DFT results

rhombohedral Sr2ZnGaS (space group R3m) by phonons alone in PBEsol, at 300 K → electron mean free path at 300 K 6.1 nm
tetragonal TiNbC2 (space group P4/mmm) by PBEsol → bulk modulus K 296 GPa